compound & space group & system & theory & result \\
\hline
rhombohedral Y$_{3}$ScO$_{6}$ & #148 & Y on the Sc site ($\mathrm{Y_{Sc}}$), 3b site (0, 0, 0.5) & r²SCAN with HSE06 band edges & unpaired electrons (charge 0) 0.00; unpaired electrons (charge -1) 1; unpaired electrons (charge -2) 0.00 \\
monoclinic ScSi$_{2}$ (scandium disilicide) & #11 & with the lattice vectors of TiSi$_{2}$ & HSE06 & density of states within about 0.2 eV of the Fermi level 0.272 states/eV per atom \\